Calculated properties

PBE+U+D3(BJ) gives AgNa3O2 (R-3m) a unit cell volume (hexagonal axes) of 348.7 Å³ and a number of atoms in the cell of 18.

SCAN gives rock-salt ZrN (Fm-3m) a cell volume V of 95.73 Å³ and a number of formula units Z of 4.